Task: estimate the r²SCAN result for the (105) surface of ZnAl4SiAs6 (I-42d) (remark: may be polar).
Answer: γ_surf 0.9 J m-2

Q: What does r²SCAN give for a (10-11)-oriented trigonal Na7CaTi8Te16 surface (P-3m1)?
A: The γ_surf is 0.3 J m-2.

Q: What does r²SCAN give for the (111) surface of Dy2Rh3Si5 (C2/c)?
A: The γ_surf is 1.6 J m-2.

Task: estimate the r²SCAN result for a (101)-oriented tetragonal ZrBi surface (P4/nmm) (t_film = 13.4 Å).
Answer: γ_surf 1.1 J m-2

Q: What does r2SCAN+U give for the (110) surface of KNiPO4·H2O (Pmn21) (ending in H over O and O)?
A: The γ_surf is 0.5 J m-2.

Q: What does r²SCAN give for a (411)-oriented cubic Ga15BN16 surface (Im-3m) (remark: perhaps lowered by a distortion)?
A: The γ_surf is 0.6 J m-2.

Q: What does r²SCAN give for the (100) surface of ScTiCo6 (Fm-3m)?
A: The γ_surf is 2.1 J m-2.

Q: What does r²SCAN give for a (103)-oriented tetragonal Bi2FeO6 surface (P4_2/mnm) (top layer O, then 2 O, Bi2Fe, 2 O, O and O)?
A: The γ_surf is 0.6 J m-2.

Task: estimate the r²SCAN result for the (01-15) surface of CoTcO3 (R3c) (remark: may be polar).
Answer: γ_surf 1.6 J m-2

Q: What does GGA-PBEsol give for a (211)-oriented tetragonal Mo2CrB2 surface (P4/mbm) (nonmagnetic calculation)?
A: The γ_surf is 3.4 J m-2.

Q: What does r²SCAN give for a (310)-oriented monoclinic Y5Mo2O12 surface (C2/m)?
A: The γ_surf is 1.5 J m-2.

Q: What does GGA-PBEsol give for the (010) surface of FeAl3Si2 (Pbcn) (no spin)?
A: The γ_surf is 1.7 J m-2.

Task: estimate the r²SCAN result for a (10-10)-oriented trigonal Cd2ZnSe3 surface (P31m) (t_film = 18.8 Å).
Answer: γ_surf 0.3 J m-2

Task: estimate the r2SCAN+rVV10 result for the (113) surface of HoNiIn5 (P4/mmm) (no spin).
Answer: γ_surf 1.0 J m-2

Task: estimate the r²SCAN result for the (11-20) surface of MoN2 (P-6m2) (5.8 Å film).
Answer: γ_surf 3.3 J m-2

Task: estimate the r2SCAN+rVV10 result for a (210)-oriented orthorhombic TaFeP surface (Pnma) (nonmagnetic calculation).
Answer: γ_surf 2.8 J m-2

Task: estimate the r²SCAN result for a (310)-oriented cubic Rb2Pb2O3 surface (I2_13).
Answer: γ_surf 0.4 J m-2

Task: estimate the r2SCAN+rVV10 result for a (001)-oriented tetragonal Cu2GeSb2S6 surface (P-42m).
Answer: γ_surf 0.4 J m-2

Task: estimate the r²SCAN result for a (11-22)-oriented hexagonal TbMg2 surface (P6_3/mmc).
Answer: γ_surf 1.0 J m-2

Q: What does r²SCAN give for the (001) surface of Ca2HfO4 (Pmc21) (remark: may be polar)?
A: The γ_surf is 1.4 J m-2.

Task: estimate the r²SCAN result for the (132) surface of Ni3GaSi5 (Imm2) (no spin).
Answer: γ_surf 1.4 J m-2

Task: estimate the r²SCAN result for a (111)-oriented orthorhombic MoNiPd surface (Pmmn) (nonmagnetic calculation).
Answer: γ_surf 2.3 J m-2

Q: What does r²SCAN give for a (102)-oriented tetragonal Ba2InO3F surface (P4/nmm) (top layer O, then In (out of InO), half a plane of Ba, O, O (out of InO) and F)?
A: The γ_surf is 0.8 J m-2.

Task: estimate the r2SCAN+rVV10 result for a (10-10)-oriented rhombohedral Zr6SiBr12 surface (R-3) (remark: perhaps lowered by a distortion).
Answer: γ_surf 0.3 J m-2

Task: estimate the r2SCAN+U result for the (001) surface of Cu3Ge2Nb2O12 (C2/m).
Answer: γ_surf 1.0 J m-2

Task: estimate the r²SCAN result for the (10-12) surface of ZrTi3 (P63/mmc).
Answer: γ_surf 2.1 J m-2

Task: estimate the r²SCAN result for a (021)-oriented orthorhombic AgSnON surface (Pmc2_1) (remark: may be polar).
Answer: γ_surf 0.9 J m-2

Q: What does r²SCAN give for a (11-3)-oriented double perovskite Sr2NdBiO6 surface (top layer 3 O, then O)?
A: The γ_surf is 1.1 J m-2.

Q: What does r²SCAN give for a (001)-oriented monoclinic LaLu(BO3)2 surface (P2_1/m)?
A: The γ_surf is 0.8 J m-2.

Q: What does r²SCAN give for a (112)-oriented orthorhombic HfTaNb14 surface (Cmmm)?
A: The γ_surf is 2.4 J m-2.

Q: What does r²SCAN give for a (100)-oriented orthorhombic Mg2Pt5Ge surface (Cmmm)?
A: The γ_surf is 1.7 J m-2.

Q: What does r2SCAN+rVV10 give for a (110)-oriented monoclinic KNaSb2Se4 surface (P2/c)?
A: The γ_surf is 0.3 J m-2.